Calculated properties

| crystal | symmetry | functional | remark | result |
|---|---|---|---|---|
| LaScS2 | P4/mmm | MACE-MPA-0 (machine-learned potential) | - | cell volume 89.27 Å³; number of formula units Z 1 |
| LiTe2O6 | Fd-3m | r2SCAN | - | cell volume 1110 Å³; number of atoms in the cell 72 |
| Ni9OsPt2 | C2/m | r2SCAN | - | cell volume (Z = 2) 281.0 Å³ |
| Sn2HfO4 | P42/mbc | vdW-DF3-opt2 | - | cell volume 483.0 Å³; number of formula units Z 4 |
| CuRh2Se4 | Fd-3m | r2SCAN | - | cell volume 1094 Å³; number of atoms in the cell 56; volume per atom 19.53 Å³ |
| Nb2Ru3Si2 | R3m | r2SCAN | - | cell volume (hexagonal axes) 321.9 Å³; number of formula units Z 3 |
| Gd5In | P4/mmm | HISS | doubtful: it relaxed to a cell whose proportions differ from the given one's by over 8% | cell volume (6 atoms) 197.9 Å³ |
| Na2InClBr2 | P3m1 | PBEsol | - | cell volume 164.6 Å³; number of formula units Z 1 |
| LuNbC2 | R-3m | r2SCAN | - | cell volume (hexagonal axes) 150.2 Å³; number of formula units Z 3; volume per atom 12.52 Å³ |
| MgZr2 | R-3m | r2SCAN | - | cell volume (hexagonal axes, 9 atoms) 211.7 Å³ |
| Cu(BF4)F | P21/c | r2SCAN | - | cell volume 351.1 Å³; number of atoms in the cell 28 |
| ZrV2W3Si3 | Amm2 | PET-OMat-S (machine-learned potential) | - | cell volume (Z = 2) 272.9 Å³ |
| CSe2 (carbon diselenide) | Pbcn | HSE06+D3 | - | cell volume (Z = 4) 409.8 Å³ |
| SnGeS2Se2 | Pm | LDA | - | cell volume 132.2 Å³; number of formula units Z 1; volume per atom 22.03 Å³ |
| Ti6GaSi | Pm-3 | SG4 | - | cell volume (Z = 1) 123.3 Å³ |
| IrO3 (iridium trioxide) | R-3c | r2SCAN+rVV10 | - | cell volume (hexagonal axes) 251.0 Å³; number of atoms in the cell 24 |